Computed values

compound, space group, theory, ΔHf [eV atom⁻¹]
Tl3Tb2HoS6, "C2/m, no. 12", r²SCAN+rVV10, -1.74